Simulation summary

formula, space group, system, method, strain normal to the (0001) plane [%]
Ti, P6/mmm, -0.5% equibiaxial strain in (0001), DFT (PBEsol), 0.228